First-principles data

Mg2Pt3Sc2 (space group R-3m) / GGA-PBEsol / unit cell volume (hexagonal axes): 382.8 Å³ / number of formula units Z: 3
AcBiK2Te4 (space group P2/m) / r²SCAN / unit cell volume: 317.1 Å³ / number of atoms in the cell: 8 / volume per atom: 39.64 Å³